formula  space group  theory  result
NbV₅C₄  P4/m  LAK  volume of the unit cell (Z = 1) 100.7 Å³
TiO2  Pna21  GFN1-xTB (tight binding)  volume of the unit cell (12 atoms) 254.3 Å³
Cs₂H₁₇  Pmm2  DFT-r2SCAN  volume of the unit cell (38 atoms) 850.4 Å³; volume per atom 22.38 Å³
LiSnTeSe  R3m  DFT-PBE  volume of the unit cell (hexagonal axes) 302.7 Å³; number of atoms in the cell 12
CrPd2Pt  I-4m2  DFT-r2SCAN  volume of the unit cell (8 atoms) 117.9 Å³; volume per atom 14.74 Å³
Na₆O(PO₄)Cl  F4̄3m  DFT-r2SCAN  volume of the unit cell 814.3 Å³; number of atoms in the cell 52
Cs2SiF6  Fm-3m  r²SCAN+rVV10  volume of the unit cell (36 atoms) 676.8 Å³; volume per atom 18.80 Å³
Ta₈Re  I4/mmm  SevenNet-l3i5 (machine-learned potential)  volume of the unit cell (Z = 2) 322.9 Å³
Y2CBrCl  P1  HSE06+D3  volume of the unit cell 346.5 Å³; number of formula units Z 3
Ac3Pd4  R-3  DFT-r2SCAN  volume of the unit cell (hexagonal axes, Z = 6) 1082 Å³
hcp iridium  P6₃/mmc  GFN1-xTB (tight binding)  volume of the unit cell (2 atoms) 30.85 Å³; volume per atom 15.42 Å³
Ga₂GeTe  Aem2  DFT-r2SCAN  volume of the unit cell (32 atoms) 851.1 Å³
Pb₂BO₃Br  P321  DFT-PBEsol  volume of the unit cell (Z = 1) 141.9 Å³
KZnAs  P6₃/mmc  r²SCAN+rVV10  volume of the unit cell (Z = 2) 154.1 Å³; volume per atom 25.69 Å³
manganese mononitride  Cm  DFT-r2SCAN  volume of the unit cell (Z = 58) 1088 Å³; volume per atom 9.380 Å³
Cs₅H₂₃  P3  DFT-r2SCAN  volume of the unit cell (28 atoms) 607.3 Å³
Sc2Cu3  I4/mmm  DFT-PBEsol  volume of the unit cell 153.7 Å³; number of formula units Z 2; volume per atom 15.37 Å³
sigma-Ta2Al  P42/mnm  revPBE  volume of the unit cell (30 atoms) 522.6 Å³; volume per atom 17.42 Å³
Mg₂Bi  P6/mmm  DFT-PBEsol  volume of the unit cell 77.94 Å³; number of atoms in the cell 3
TiPt₃S₈  C2/m  r²SCAN+rVV10  volume of the unit cell (Z = 2) 463.0 Å³
hcp copper  P6₃/mmc  revPBE  volume of the unit cell (2 atoms) 24.71 Å³
MgZnO2  Cm  PET-OMAD-S (machine-learned potential)  volume of the unit cell 189.8 Å³; number of formula units Z 4
C26H34N4  P-1  HSE06+D3  volume of the unit cell (Z = 1) 515.6 Å³; volume per atom 8.056 Å³
Cd₂SeS  F4̄3m  DFT-PBE  volume of the unit cell 1786 Å³; number of formula units Z 16